Simulation summary

[r²SCAN] tetragonal LaSi₂NbO₈ in I4̄m2 (remark: doubtful): hole mass (harmonic mean over directions) = 1.290 m_e
[LDA] tetragonal LaPt₄Zn₂ in I4/mmm, constrained to the LaNi₄Zn₂ lattice: density of states within about 0.2 eV of the Fermi level = 0.441 states/eV per atom
[r2SCAN with HSE06 band edges] akimotoite (MgSiO3) in R-3, Al on Si's site, in the growth that favours it most (remark: further charges may be stable): formation energy with Fermi level at valence band top (charge 0) = 1.28 eV, formation energy with Fermi level at valence band top (charge -1) = 3.11 eV
[r²SCAN] monoclinic Ca₃Zn₂Si₄ in C2/m: shear modulus = 49.1 GPa, Young's modulus = 118 GPa, Poisson ratio = 0.20, density = 3.21 g/cm³, hydrostatic bulk modulus = 61.0 GPa, universal anisotropy index = 0.50